Simulation summary

We ran r²SCAN on the (10-10) face of Pb3Zr5O (space group P6_3/mcm, hexagonal) (top layer Pb, then Zr) and found that its surface formation energy is 1.3 J/m².
When KNpO11N3 (space group C2/c, monoclinic) is calculated with HSE06, the max abs(m) in Np atomic spheres is 0.78 μB.
When AuPdNb (space group I4mm, tetragonal) is calculated with r²SCAN, the imaginary part of the interband dielectric function at 0.5 eV is 99, the imaginary part of the interband dielectric function at 0.75 eV is 67, the imaginary part of the interband dielectric function at 1 eV is 48, the imaginary part of the interband dielectric function at 1.25 eV is 37, the imaginary part of the interband dielectric function at 1.5 eV is 27 and the imaginary part of the interband dielectric function at 2 eV is 17.
When CuSrH3 (space group Cmc2_1, orthorhombic) (at p = 2.5 GPa) is calculated with HISS, the theoretical E_g is 2.5 eV.
When In2Sb3GaTe9 (space group Cm, monoclinic) is calculated with LDA, the mean density of states in a window of roughly ±0.4 eV centred on E_F is 0.239 states/eV per atom.
When SnCu2TlCl8 (space group P-1, triclinic) is calculated with r2SCAN+rVV10, the energy separation to the next valence band of the same spin is 0.26 eV.
We ran r2SCAN+rVV10 on P6/mmm BaAg5(11-21) on Pna21 ZnGeN2(010) and found that its shortest film–substrate distance is 2.22 Å and its interface dipole potential is -1.86 eV.
When CuAl3Si2O10 (space group Pca21) is calculated with r²SCAN, the shear modulus of elasticity is 85 GPa and the E is 216 GPa.
When LiCuMg3Ni3O8 (space group R-3m) is calculated with r2SCAN+U, the shear modulus of elasticity is 112 GPa and the E is 278 GPa.
We ran r2SCAN with HSE06 band edges on nitrogen replacing oxygen in Pb2ZrTiO6 (PZT 50/50) (space group P4mm, tetragonal) (Wyckoff position 4d (0.26, 0.26, 0.35), growth conditions most favorable for the defect) and found that its ΔH_f (E_F = E_VBM + E_g/2) is 2.70 eV.
When AlCo2Si (space group Fm-3m, cubic) is calculated with HISS, the lowest optical phonon frequency at Γ (imaginary shown as negative) is 270.2 cm^-1.
When KTaO3 (KTO) (space group Cmmm, orthorhombic) is calculated with GGA-PBEsol (remark: doubtful: two programs disagree under PBEsol), the static dielectric constant is 83. Experimentally, KTaO3 (Pm-3m) has a static permittivity of 242 (298 K, at 200 kHz).